CHGNet 0.3.0 (machine-learned potential) gives face-centered cubic Rh a unit-cell volume (4 atoms) of 56.93 Å³ and a volume per atom of 14.23 Å³. PBEsol predicts that Pd1 Y3 [Pnma] has a unit-cell volume of 425.2 Å³ and a number of formula units Z of 4. r2SCAN+rVV10 predicts that Cs10CrO5(N3)5F [P1] has a unit-cell volume of 735.0 Å³, a number of atoms in the cell of 32 and a volume per atom of 22.97 Å³. HSE06 gives Ba2Sc2CuAgSe6 [Pm] a unit-cell volume (Z = 1) of 307.3 Å³ and a volume per atom of 25.61 Å³. r²SCAN gives Ir4SiGe3 [R3] a unit-cell volume (hexagonal axes) of 341.2 Å³ and a number of formula units Z of 3. PBEsol gives Ge1 O3 Sr1 [Ia3̄] a unit-cell volume (Z = 32) of 2110 Å³ and a volume per atom of 13.19 Å³. PET-OMat-S+D3(BJ) (machine-learned potential) predicts that Ca1 Hg1 K1 Sb1 [P4̄3m] has a unit-cell volume of 481.3 Å³ and a number of atoms in the cell of 16. r2SCAN+U gives BaPuCl6 [R-3] a unit-cell volume (hexagonal axes) of 798.7 Å³ and a number of atoms in the cell of 24. PBEsol gives Bi6 La1 Y5 [C2/m] a unit-cell volume of 747.2 Å³, a number of formula units Z of 2 and a volume per atom of 31.13 Å³. r2SCAN+SOC gives Hf3 N7 Ta4 [C2/m] a unit-cell volume of 311.8 Å³, a number of atoms in the cell of 28 and a volume per atom of 11.13 Å³. vdW-DF2 gives C5 Si2 Ti1 V2 [R3m] a unit-cell volume (hexagonal axes, 30 atoms) of 365.0 Å³. HSEsol gives N1 Ru1 W2 [P6̄m2] a unit-cell volume (Z = 1) of 48.59 Å³. HISS gives As1 B4 P1 Sb2 [Pmm2] a unit-cell volume of 119.2 Å³ and a number of formula units Z of 1. HISS predicts that B35 FeGe has a unit-cell volume (Z = 3) of 94.29 Å³ and a volume per atom of 15.72 Å³. PBEsol predicts that PdSeS [P21/c] has a unit-cell volume of 241.2 Å³ and a number of formula units Z of 4. PET-OMat-S (machine-learned potential) gives delta-WN [P-6m2] a unit-cell volume (2 atoms) of 20.73 Å³.